DFT results

Within GGA-PBE, Ta2WTiO8 (Pm, monoclinic) is found to have a unit-cell volume of 138.9 Å³ and a number of atoms in the cell of 12. MgIn2SiO6 (I4/m, tetragonal) was studied in MACE-MPA-0 (machine-learned potential), where its unit-cell volume (20 atoms) equals 209.4 Å³ and its volume per atom equals 10.47 Å³. Within r²SCAN+U, TiW2O6 (P42/mnm) is found to have a unit-cell volume (18 atoms) of 202.7 Å³ and a volume per atom of 11.26 Å³. SrCu2O2 (I41/amd, tetragonal) was studied in MS2, where its unit-cell volume equals 291.4 Å³ and its number of formula units Z equals 4. CaCoSO (Cmcm, orthorhombic) was studied in GGA-PBE, where its unit-cell volume (Z = 4) equals 248.1 Å³. Within LAK, Na2Be4(B2O5)(BO3)2 (P1, triclinic) is found to have a unit-cell volume of 1609 Å³ and a number of atoms in the cell of 168. VSe2 (P-3m1, trigonal) was studied in PBE+D3(BJ), where its unit-cell volume equals 56.27 Å³, its number of formula units Z equals 1 and its volume per atom equals 18.76 Å³. Within r²SCAN+U, Ba3CdCo2O6 (Pnma, orthorhombic) is found to have a unit-cell volume (48 atoms) of 781.0 Å³. Within r²SCAN, Ta2Nb (P4/nmm, tetragonal) is found to have a unit-cell volume of 108.3 Å³, a number of formula units Z of 2 and a volume per atom of 18.05 Å³. Within HSE, Nb2Ti3Mo4 (P-3m1, trigonal) is found to have a unit-cell volume (9 atoms) of 145.9 Å³. Within r²SCAN, VNi4Al5 (P4/mmm) is found to have a unit-cell volume (10 atoms) of 123.1 Å³. Within r²SCAN, Na2AgBr3 (Immm, orthorhombic) is found to have a unit-cell volume (12 atoms) of 306.3 Å³.